crystal, space group, theory, λ_dip (reflectance) [nm], reflectivity at the bottom of the spectral dip [%]
TaPtGa, P63/mmc, DFT (r2SCAN), 480, 48
Sc4Te5S, C2/m, r²SCAN+rVV10, 440, 30